Calculated properties

## K3NS2O6·H2O [P-1]
r²SCAN results
Eg (r2SCAN, no SOC): 5.51 eV

## Mg8In3Bi2 [Cmmm]
r²SCAN results
plasma frequency: 3.54 eV
rms electron group velocity at EF: 6.21 ×10⁵ m/s
figure of merit ρ0λ: 26.0 ×10⁻¹⁶ Ω m²
minimum plasma frequency: 3.29 eV
largest principal value of ωp: 3.96 eV
resistivity × MFP along the best axis: 21.4 ×10⁻¹⁶ Ω m²

## Ba3SSe2 [Immm]
r2SCAN-L results
calculated minimum direct energy gap: 2.440 eV

## ordered CuGaTe1.5S0.5 [C2], electrons as charge carriers
HSE06 + SOC results
Seebeck coefficient (1e+18 cm⁻³ doping, 900 K): -539 μV/K
Seebeck coefficient (1e+19 cm⁻³ doping, 900 K): -349 μV/K
Seebeck coefficient (1e+20 cm⁻³ doping, 900 K): -190 μV/K
Seebeck coefficient (1e+21 cm⁻³ doping, 900 K): -93 μV/K